Calculated properties

## Hg2O7PV in Cm
r²SCAN results
energy above hull: 13 meV/atom
cohesive energy: 4.36 eV/atom
density: 6.47 g/cm³
formation energy with spin-orbit coupling: -1.725 eV/atom

## Ca3Y in P4/nmm, (100) face, 9.4 Å thick
GGA-PBEsol results
surface energy: 0.70 J/m²